Computed values

| Compound | Space group | Functional | Remark | Result |
|---|---|---|---|---|
| CrB-type yttrium monosilicide | No. 63 | mBEEF | - | cell volume V (Z = 4) 172.9 Å³ |
| TaN | P-62m | DFT (r2SCAN) | - | cell volume V 68.48 Å³; number of formula units Z 3 |
| BaSr2Ca3 | No. 123 | DFT (r2SCAN) | - | cell volume V 307.1 Å³; number of formula units Z 1 |
| LuCd4O(BO3)3 | No. 8 | DFT (LDA) | - | cell volume V 403.9 Å³; number of formula units Z 2; volume per atom 11.22 Å³ |
| cuprous bromide | No. 186 | GFN1-xTB (tight binding) | - | cell volume V 98.14 Å³; number of atoms in the cell 4 |
| V3AlN | No. 63 | DFT (r2SCAN) | - | cell volume V 238.4 Å³; number of atoms in the cell 20; volume per atom 11.92 Å³ |
| CaCr3O4 | No. 223 | r²SCAN+U | - | cell volume V 182.7 Å³; number of formula units Z 2 |
| RuNi3 | No. 59 | PET-OMat-S (machine-learned potential) | - | cell volume V 92.94 Å³; number of formula units Z 2; volume per atom 11.62 Å³ |
| K2HgZnAs2 | P-6m2 | DFT (LDA) | - | cell volume V 158.4 Å³; number of formula units Z 1 |
| ordered Mg0.75Zn0.25O | No. 65 | MS1 | - | cell volume V 151.8 Å³; number of atoms in the cell 16; volume per atom 9.489 Å³ |
| CdHgSSe | No. 160 | Stillinger-Weber (force field) | - | cell volume V (hexagonal axes) 316.4 Å³; number of formula units Z 3 |
| Sc3Hf2Ti3N8 | No. 12 | SevenNet-0 (machine-learned potential) | - | cell volume V (32 atoms) 347.9 Å³ |
| CH7P7O4 | No. 7 | rVV10 | - | cell volume V (Z = 2) 558.6 Å³; volume per atom 14.70 Å³ |
| rock-salt hafnium monocarbide | - | DFT-PBE | - | cell volume V 101.1 Å³; number of atoms in the cell 8; volume per atom 12.64 Å³ |
| WNiAl3 | No. 107 | DFT-PBE | - | cell volume V (10 atoms) 142.4 Å³; volume per atom 14.24 Å³ |
| LiCo2Si | No. 225 | HISS | - | cell volume V (Z = 4) 152.8 Å³ |
| FeIr3 | No. 69 | mBEEF | doubtful | cell volume V (Z = 4) 211.9 Å³ |
| FrSb2Te4 | No. 2 | r²SCAN+rVV10 | - | cell volume V 526.5 Å³; number of atoms in the cell 14 |
| In2Al3NAs4 | No. 160 | DFT-PBEsol | - | cell volume V (hexagonal axes) 666.7 Å³; number of formula units Z 3; volume per atom 22.22 Å³ |
| KAlTe2 | No. 140 | PBE+D3(BJ) | - | cell volume V (16 atoms) 497.0 Å³ |
| Ru2Ir | No. 15 | PET-OMat-S (machine-learned potential) | - | cell volume V 168.0 Å³; number of formula units Z 4 |
| Lu2CuPS2 | No. 5 | DFT (r2SCAN) | - | cell volume V 1461 Å³; number of formula units Z 12 |
| Ga4AlSb2As3 | No. 44 | DFT-PBEsol | - | cell volume V 501.5 Å³; number of formula units Z 2; volume per atom 25.07 Å³ |
| MgZnTe2 | No. 156 | DFT-PBEsol | - | cell volume V 122.4 Å³; number of formula units Z 1 |
| Na5InF8 | No. 82 | DFT-PBEsol | - | cell volume V 327.8 Å³; number of atoms in the cell 28 |
| SrSn5Te6 | No. 12 | hybrid DFT (HSE06) | - | cell volume V (Z = 2) 797.8 Å³; volume per atom 33.24 Å³ |
| ZrPd4Pt4 | No. 8 | PET-OMat-S (machine-learned potential) | - | cell volume V 285.8 Å³; number of atoms in the cell 18; volume per atom 15.88 Å³ |
| ordered Ba2Sb0.5P0.5 | No. 123 | DFT (LDA) | - | cell volume V 230.4 Å³; number of atoms in the cell 6 |
| CaZn2Cu3 | Cmmm | PET-MAD-S 1.6 (machine-learned potential) | - | cell volume V 186.6 Å³; number of atoms in the cell 12; volume per atom 15.55 Å³ |
| PdMnO3 | No. 51 | PBE+U | - | cell volume V 116.0 Å³; number of formula units Z 2 |
| α-tin | - | MACE-MPA-0 (machine-learned potential) | - | cell volume V 286.4 Å³; number of atoms in the cell 8 |
| Ag10GaAl5F28 | No. 83 | r²SCAN+rVV10 | - | cell volume V (44 atoms) 543.4 Å³ |